Formula & Space group & Case & Method & Formation energy from the elements [eV atom⁻¹] \\
\hline
MoxNb1−xSi2 (x = 0.238) & P6222 & random alloy & r2SCAN & -0.5 \\